Calculated properties

r2SCAN shifted to the HSE06 gap run on trigonal PuPtAgO6 (space group P-31c) finished: computed onset above band gap = 0.06 eV, onset of direct absorption at 10 per μm = 1.24 eV, direct absorption at 589 nm = 18 per μm, efficiency of an ideal solar cell 0.5 μm thick by direct absorption = 29.6 %
r²SCAN run on rhombohedral Ge7Si6C (space group R3m) finished: formation energy = 0.18 eV/atom